First-principles data

[DFT-r2SCAN] Mg3SnS2Te2 (space group P3m1), at 6 GPa: lowest zone-center optical phonon frequency (negative if imaginary) = -48.59 1/cm